Computed values

MnFe (P4/mmm, tetragonal) was studied in r²SCAN (remark: doubtful), where its unit-cell volume (Z = 1) equals 20.33 Å³.

Nb<sub>4</sub>W<sub>2</sub>Mo<sub>3</sub> (P-3m1, trigonal) was studied in PET-OMat-S (machine-learned potential), where its unit cell volume equals 152.0 Å³ and its number of atoms in the cell equals 9.

tetragonal PbTiO3 (P4mm) was studied in DFT-LDA, where its unit-cell volume equals 59.80 Å³, its number of formula units Z equals 1 and its volume per atom equals 11.96 Å³.

Ag<sub>2</sub>CuSn (Pmm2, orthorhombic) was studied in r²SCAN, where its unit cell volume (Z = 2) equals 138.5 Å³ and its volume per atom equals 17.32 Å³.

Zr<sub>4</sub>S<sub>3</sub>OH<sub>4</sub>Br<sub>4</sub> (R3m, rhombohedral) was studied in r²SCAN+D3(BJ), where its unit-cell volume (hexagonal axes, Z = 3) equals 844.7 Å³.

ScPtAlGe (Cmcm) was studied in GGA-PBEsol, where its unit cell volume equals 270.8 Å³, its number of atoms in the cell equals 16 and its volume per atom equals 16.93 Å³.

Within SevenNet-l3i5 (machine-learned potential), MoNi9As2 (P4/mmm) is found to have a volume of the conventional unit cell (12 atoms) of 137.5 Å³.

Within PET-MAD-S 1.6 (machine-learned potential), Al<sub>5</sub>PAs<sub>4</sub> (Imm2, orthorhombic) is found to have a unit cell volume of 448.6 Å³ and a number of atoms in the cell of 20.

Sn<sub>6</sub>Te<sub>4</sub>Se (C2, monoclinic) was studied in GGA-PBEsol, where its unit-cell volume equals 644.0 Å³, its number of atoms in the cell equals 22 and its volume per atom equals 29.27 Å³.

AuNiO<sub>2</sub> (P-4m2, tetragonal) was studied in GGA-PBEsol, where its volume of the unit cell equals 94.40 Å³ and its number of formula units Z equals 2.

Hf<sub>3</sub>Os<sub>2</sub>Sb<sub>2</sub> (I4/mmm, tetragonal) was studied in r²SCAN, where its unit cell volume (Z = 2) equals 302.8 Å³.

CaCo<sub>2</sub>Si<sub>2</sub> (I4/mmm, tetragonal) was studied in PET-OMat-S (machine-learned potential), where its conventional cell volume (Z = 2) equals 150.4 Å³.

carborundum (P3m1, trigonal) was studied in rev-vdW-DF2, where its unit cell volume (6 atoms) equals 66.11 Å³.

In<sub>3</sub>TeS<sub>2</sub> (P-3m1, trigonal) was studied in r²SCAN+D3(BJ), where its unit cell volume equals 300.0 Å³ and its number of atoms in the cell equals 12.

Cu<sub>2</sub>Al<sub>2</sub>SeS<sub>3</sub> (C2, monoclinic) was studied in r²SCAN+SOC, where its volume of the unit cell equals 305.9 Å³ and its number of formula units Z equals 2.

Within r²SCAN, LaPd<sub>5</sub>Ag<sub>2</sub> (I4/mmm, tetragonal) is found to have a cell volume V of 277.1 Å³, a number of atoms in the cell of 16 and a volume per atom of 17.32 Å³.